r²SCAN run on C₃MoSi₃Ti₈ (Cm, #8), middle pair finished: shortest Mo···Mo pair distance d_min = 3.499 Å